Simulation summary

At the r2SCAN+rVV10 level, Ag2ScCl5 (Cmcm) shows a unit-cell volume of 840.3 Å³, a number of atoms in the cell of 32 and a volume per atom of 26.26 Å³.